Calculated properties

Task: estimate the r2SCAN+rVV10 with HSE06 band edges result for Sn(100) on YPO4(100) (zircon structure).
Answer: electron barrier 3.50 eV

Task: estimate the r2SCAN+rVV10 with HSE06 band edges result for P63/mmc Ti(10-11) on Fm-3m RbI(100) (remark: this method failed a lab check: a barrier's change between two metals on one substrate).
Answer: electron barrier 0.944 eV and hole barrier 3.66 eV

Q: What does r2SCAN+rVV10 with HSE06 band edges give for the K2NiF4-type Sr2TiO4(001)/NiAl(110) interface?
A: The electron barrier is 0.07 eV.

Q: What does r2SCAN with HSE06 band edges give for the Zr2Pd–GaP(110) interface (remark: this method failed its lab check)?
A: The electron barrier is 0.96 eV and the hole barrier is 1.28 eV.

Q: What does r2SCAN with HSE06 band edges give for the ZrNi2Ga–Ga2AsP(110) interface (remark: this method failed its lab check)?
A: The electron barrier is 0.98 eV and the hole barrier is 0.83 eV.

Task: estimate the r2SCAN+rVV10 with HSE06 band edges result for Cr(110) on MoO3(100) (molybdite structure).
Answer: electron barrier 0.36 eV

When Ga on GaAs is measured, the Schottky barrier for electrons is 0.34 eV (single crystal, (110) face, 1e+17 carriers per cm³, n-type, metal deposited as preformed clusters, Fermi level below CBM, photoemission core-level shifts) and the Schottky barrier for holes is 0.56 eV (single crystal, (110) face, in situ cleaved, p-type, UPS).
Q: What does r2SCAN with HSE06 band edges give for Ga on GaAs(001) (remark: this method failed a lab check: a barrier's change between two contacts on one III–V crystal; this method failed a lab check: a barrier's change between two nitrides or other such compounds on Si or Ge)?
A: The electron barrier is 0.78 eV and the hole barrier is 0.44 eV.

Task: estimate the r2SCAN+rVV10 with HSE06 band edges result for the tetragonal Mo5Si3(100)/cubic CaSe(100) interface (remark: this method failed a lab check: a barrier's change between two metals on one substrate).
Answer: electron barrier 0.737 eV and hole barrier 2.11 eV

Task: estimate the r2SCAN+rVV10 with HSE06 band edges result for Pm-3m YMg(110) on R3m InGaZnO4(11-20) (remark: this method failed a lab check: a barrier's change between two metals on one substrate).
Answer: electron barrier -0.274 eV and hole barrier 3.26 eV

Task: estimate the r2SCAN+rVV10 with HSE06 band edges result for the tetragonal MnIr(101)/monoclinic La2Si2O7(001) interface (remark: this method failed a lab check: a barrier's change between two metals on one substrate).
Answer: electron barrier 3.05 eV and hole barrier 3.90 eV

Task: estimate the r2SCAN+rVV10 with HSE06 band edges result for MoSSe monolayer (Se side down) in contact with Zn(0001) (remark: this method failed a lab check: a barrier's change between two contacts, against spectra).
Answer: electron barrier 0.633 eV and hole barrier 1.315 eV

Task: estimate the r2SCAN with hybrid band edges result for GeMgO3 on 4H-SiC (remark: a learned potential made the glass; this method failed a lab check: barrier for electrons).
Answer: electron barrier -0.152 eV